Calculations on CaSn₂ in #164 with vdW-DF2 yield a unit cell volume (Z = 1) of 102.1 Å³.
With PBEsol, we obtain for CoGe₃La in #107 a unit cell volume of 181.1 Å³, a number of atoms in the cell of 10 and a volume per atom of 18.11 Å³.